According to r2SCAN+rVV10, the calcium actinium uranium sulfide Ca2AcUS6 [R3, no. 146] has a sizes of spin moments (with spin-orbit coupling, U) of 1.10 μB.

According to r2SCAN+U, BiCoO(AsO4) [P-1, no. 2] has a sizes of spin moments (with spin-orbit coupling, Co) of 2.60 μB.

At the r²SCAN level, the Ta-V-Al compound TaV2Al [P4/mmm, no. 123] shows a sizes of spin moments (with spin-orbit coupling, V) of 1.93 μB.

According to r2SCAN+U, Fe2Ti3Sb(PO4)6 [P1, no. 1] has a sizes of spin moments (with spin-orbit coupling, Fe) of 3.53 μB and a net spin moment (with spin-orbit coupling) of 9.00 μB per formula unit.

At the r²SCAN level, the hafnium chromium telluride Hf6CrTe2 [P-62m, no. 189] shows a sizes of spin moments (with spin-orbit coupling, Cr) of 2.16 μB.

At the r2SCAN+U level, the strontium yttrium uranium oxide Sr2YUO6 [P21/c, no. 14] shows a sizes of spin moments (with spin-orbit coupling, U) of 0.84 μB and a net spin moment (with spin-orbit coupling) of 0.95 μB per formula unit.

At the r2SCAN+U+rVV10 level, the sodium thallium manganese bromide NaTlMnBr4 [P21/m, no. 11] shows a sizes of spin moments (with spin-orbit coupling, Mn) of 4.39 μB.

According to r2SCAN+U, RaCuAmO2(BO3) [P4bm, no. 100] has a sizes of spin moments (with spin-orbit coupling, Cu) of 0.51 μB and a sizes of spin moments (with spin-orbit coupling, Am) of 5.30 μB.

At the r2SCAN+U level, the thallium magnesium cobalt fluoride Tl2MgCoF6 [Fm-3m, no. 225] shows a sizes of spin moments (with spin-orbit coupling, Co) of 2.67 μB.

At the r²SCAN level, the Cr-Ni-Au compound CrNi6Au [P4/mmm, no. 123] shows a sizes of spin moments (with spin-orbit coupling, Cr) of 2.49 μB and a net spin moment (with spin-orbit coupling) of 2.41 μB per formula unit.

At the r²SCAN level, EuReO4 [Cmcm] shows a sizes of spin moments (with spin-orbit coupling, Eu) of 6.30 μB.

According to r2SCAN+U, CaAc2CoO6 [P21/c] has a sizes of spin moments (with spin-orbit coupling, Co) of 1.01 μB.

According to r²SCAN, the Cr-Rh-Pt compound Cr4Rh4Pt5 [I4/m, no. 87] has a sizes of spin moments (with spin-orbit coupling, Cr) of 2.87 μB.

At the r²SCAN level, the Nb-Fe-Ir compound NbFe4Ir [F-43m, no. 216] shows a sizes of spin moments (with spin-orbit coupling, Nb) of 0.63 μB, a sizes of spin moments (with spin-orbit coupling, Fe) of 2.64 μB, a sizes of spin moments (with spin-orbit coupling, Ir) of 0.64 μB and a net spin moment (with spin-orbit coupling) of 9.96 μB per formula unit.

At the r2SCAN+rVV10 level, the potassium copper uranium telluride KCuUTe3 [Cmcm, no. 63] shows a sizes of spin moments (with spin-orbit coupling, U) of 2.03 μB.

According to r²SCAN, the Ti-Ta-Mn compound TiTa3Mn4 [P4/mmm, no. 123] has a sizes of spin moments (with spin-orbit coupling, Ti) of 0.21 μB and a net spin moment (with spin-orbit coupling) of 0.43 μB per formula unit.

At the r²SCAN level, EuSbO2Br [Cmcm, no. 63] shows a sizes of spin moments (with spin-orbit coupling, Eu) of 6.73 μB and a net spin moment (with spin-orbit coupling) of 6.98 μB per formula unit.

At the r²SCAN level, the rubidium barium iridium oxide Rb2BaIrO5 [Immm, no. 71] shows a sizes of spin moments (with spin-orbit coupling, Ir) of 0.97 μB.

At the r²SCAN level, the hafnium iron phosphide Hf2FeP2 [P63/mmc, no. 194] shows a sizes of spin moments (with spin-orbit coupling, Fe) of 1.26 μB.

According to r²SCAN, the lanthanum plutonium hydride LaPuH5 [Cc, no. 9] has a sizes of spin moments (with spin-orbit coupling, Pu) of 4.24 μB.

According to r²SCAN, FeTe2 [C2/m] has a sizes of spin moments (with spin-orbit coupling, Fe) of 3.10 μB.

At the r²SCAN level, the ytterbium boride YbB4 [P4/mbm, no. 127] shows a sizes of spin moments (with spin-orbit coupling, Yb) of 0.15 μB.

According to r2SCAN+U, PbMn3(BO3)4 [R32, no. 155] has a sizes of spin moments (with spin-orbit coupling, Mn) of 3.26 μB and a net spin moment (with spin-orbit coupling) of 11.00 μB per formula unit.

At the r²SCAN level, Ra3Ni2H12 [P-3m1] shows a sizes of spin moments (with spin-orbit coupling, Ni) of 0.34 μB.

According to r²SCAN, GdNpRu2 [P4/mmm] has a sizes of spin moments (with spin-orbit coupling, Gd) of 7.17 μB, a sizes of spin moments (with spin-orbit coupling, Np) of 2.87 μB, a sizes of spin moments (with spin-orbit coupling, Ru) of 0.59 μB and a net spin moment (with spin-orbit coupling) of 9.61 μB per formula unit.

At the r2SCAN+U level, WP2O7 [Pa-3, no. 205] shows a sizes of spin moments (with spin-orbit coupling, W) of 0.94 μB.

According to r2SCAN+rVV10, the sodium manganese telluride Na2MnTe2 [Ibam, no. 72] has a sizes of spin moments (with spin-orbit coupling, Mn) of 4.19 μB.

At the r2SCAN+U level, the barium cobalt iridium oxide Ba2CoIr3O12 [C2/m, no. 12] shows a sizes of spin moments (with spin-orbit coupling, Co) of 1.12 μB.

At the r2SCAN+rVV10 level, SbP2O6F2 [P-3] shows a sizes of spin moments (with spin-orbit coupling, Sb) of 0.19 μB.

According to r²SCAN, the thallium silver palladium fluoride TlAg2PdF8 [Cmmm, no. 65] has a sizes of spin moments (with spin-orbit coupling, Pd) of 0.69 μB.

According to r2SCAN+rVV10, the silver manganese tin selenide AgMn2SnSe4 [I-42m, no. 121] has a sizes of spin moments (with spin-orbit coupling, Mn) of 4.24 μB and a net spin moment (with spin-orbit coupling) of 9.02 μB per formula unit.

At the r2SCAN+U+rVV10 level, the cesium thallium manganese chloride Cs3TlMn2Cl9 [P-3m1, no. 164] shows a sizes of spin moments (with spin-orbit coupling, Tl) of 0.20 μB and a sizes of spin moments (with spin-orbit coupling, Mn) of 4.37 μB.